Calculations on La2S2Si2Sr(10-17) surface [R-3m] with PBEsol yield a surface energy per unit area of 0.68 J m⁻².
With r2SCAN+rVV10, we obtain for Bi3HgLi4(104) surface [P4/mmm] a surface energy per unit area of 0.53 J m⁻².